Simulation summary

At the r²SCAN level, AlGaSe<sub>3</sub> (space group Cc) shows an E<sub>f</sub> of -0.8 eV/atom.

At the r²SCAN+rVV10 level, Ta<sub>2</sub>PTe<sub>2</sub> (space group R-3m) shows an E<sub>f</sub> of -0.6 eV/atom.

According to r²SCAN+rVV10, Cs<sub>4</sub>Rb<sub>2</sub>BiSb (space group P-6m2) has an E<sub>f</sub> of -0.5 eV/atom.

At the r²SCAN level, Mg<sub>2</sub>NbN<sub>3</sub> (space group C2/c) shows an E<sub>f</sub> of -1.2 eV/atom.